crystal; symmetry; method; formation energy [eV per atom]
Sn3TlRb2F9; P3c1, No. 158; DFT (r2SCAN); -2.52
Sr2CrRuO6; P4/mmm; DFT (r2SCAN); -2.38
PdMgNaH6; F-43m, No. 216; DFT (r2SCAN); -0.12
PtGe2I6; Fdd2, No. 43; r2SCAN+rVV10; -0.09
RhBiS; P213, No. 198; r2SCAN+rVV10; -0.52
AlGaPt2Ta2; Pmmn, No. 59; hybrid DFT (HSE06); -0.70
Pd2CdAs; Cmcm; DFT (r2SCAN); -0.35
MoHfPb2O6; P-1, No. 2; r2SCAN+U; -2.28
PbAl2Mg2C2; P-3m1, No. 164; r2SCAN+rVV10; -0.14
SrGaC3; R-3m; DFT (r2SCAN); -0.29
Fe2RbBr2F5; I4/mmm, No. 139; r2SCAN+rVV10; -2.21
AcP; Fm-3m, No. 225; r2SCAN+rVV10; -1.75